Formula & Symmetry & Case & Theory & Remark & Surface EA [eV] \\
\hline
Mg3Fe2O7 & Cmc2_1 & (110) slab, top layer O, then Mg and O, from the bulk band edges & HSE06 & - & 5.3 \\
BaSbSe2F & P21/c & sheet, 1 layer & HSE06+D3 & - & 3.9 \\
Mg2TiO4 (magnesium orthotitanate) & P4_122 & (100) slab, top layer half a plane of O, then Mg3TiO4, 2 O and 2 Ti, from the bulk band edges & HSE06 & - & 2.8 \\
Bi2Cu2O2TeS & P4mm & (100) slab, top layer BiCuOS, then BiCuOTe, from the bulk band edges & r²SCAN & - & 3.8 \\
SiTe2 (silicon ditelluride) & I-42d & (001) slab, top layer half a plane of Te, then Si, from the bulk band edges & r2SCAN+rVV10 & - & 4.7 \\
RbC2N7O6 & P-1 & (100) surface, ending in half a plane of O over O, from the bulk band edges & HSE06 & - & 4.4 \\
ZnNi4O5 & Immm & (105) surface, ending in ZnNi4O5 over ZnNi4O5, from the bulk band edges & r2SCAN+U & - & 2.2 \\
MgHf2O5 & Cmcm & (001) slab, top layer MgO, then O, from the bulk band edges & r²SCAN & - & 0.5 \\
Pb2OF2 & P4_2/nmc & (100) slab, 12.3 Å film & r2SCAN+rVV10 & - & 3.0 \\
BaNi2S4 & P2_1/m & (001) slab, top layer S, then 2 S, from the bulk band edges & HSE06 & - & 5.0 \\
huanzalaite (magnesium tungstate) & - & (110) slab, top layer O, then O, from the bulk band edges & r²SCAN & - & 5.0 \\
Ba(BF4)(PF6) & P-62m & (11-20) slab, top layer 2 F, then BF2 and 2 F, from the bulk band edges & HSE06 & - & 2.5 \\
La2FeAlO6 & R-3 & (10-11) surface, ending in O over half a plane of Al and LaO, from the bulk band edges & r2SCAN+U & - & 3.6 \\
K2IrF6 (potassium hexafluoroiridate(IV)) & P-3m1 & (0001) slab, top layer K, then 3 F, from the bulk band edges & r²SCAN & - & 5.0 \\
cotunnite (lead chloride) & Pnma & (101) slab, top layer Cl, then Pb, from the bulk band edges & HSE06 & - & 2.9 \\
Ca2AlMoO6 & P21/c & (001) surface, ending in Ca2O2 over 2 O, from the bulk band edges & r2SCAN+U & - & 2.0 \\
NaCu(SO4)F & C2/c & (110) surface, ending in O over Na, from the bulk band edges & HSE06 & - & 4.2 \\
C3H6N7NaO2 & C2/c & (10-1) slab, top layer half a plane of Na, then N, from the bulk band edges & HSE06 & - & 1.5 \\
Mg3WO6 & R-3 & (11-20) surface, ending in O over 2 Mg, from the bulk band edges & HSE06 & - & 2.5 \\
Al2B3P4As & R3m & (11-20) slab, 3.5 Å film & HSE06 & - & 4.3 \\
Sr2Fe2OSe2F2 & I4/mmm & (001) surface, ending in half a plane of Se over Fe2O, from the bulk band edges & r²SCAN & - & 4.9 \\
YBiO4 & P2/c & (111) surface, ending in half a plane of O over O, half a plane of O and O, from the bulk band edges & HSE06 & - & 5.8 \\
BaMg2Sb2 & P-3m1 & (0001) slab, top layer half a plane of Ba, then Sb, from the bulk band edges & HSE06 & The ionisation energy lies outside the usual range, so it may be wrong & 0.4 \\
half-Heusler TiRhSb & F-43m & (111) slab, top layer Sb, then Rh, from the bulk band edges & r²SCAN & - & 4.0 \\